DFT results

When Rh2SnSi in Pmmn is calculated with r²SCAN, the width of the photon-energy interval showing hyperbolic behaviour is 0.00 eV, the CIE 1976 a,b chroma is 5, the lightness L* is 76, the CIE a* is -2, the CIE b* is 5 and the lowest principal plasma energy is 4.20 eV.
When orthorhombic Ti3MoGa2 in No. 65 is calculated with r²SCAN, the width of the photon-energy interval showing hyperbolic behaviour is 0.00 eV, the CIE 1976 a,b chroma is 2, the lightness L* is 79, the CIE a* is -1, the CIE b* is 2 and the lowest principal plasma energy is 2.25 eV.
When hexagonal K6O in No. 176 is calculated with r²SCAN, the width of the photon-energy interval showing hyperbolic behaviour is 0.00 eV, the CIE 1976 a,b chroma is 14, the lightness L* is 78, the CIE a* is 2, the CIE b* is 14 and the lowest principal plasma energy is 2.52 eV.
We ran r2SCAN+rVV10 on rhombohedral Ga3S in No. 166 and found that its width of the photon-energy interval showing hyperbolic behaviour is 0.00 eV, its CIE 1976 a,b chroma is 1, its lightness L* is 86, its CIE a* is 1, its CIE b* is 0.0 and its lowest principal plasma energy is 6.32 eV.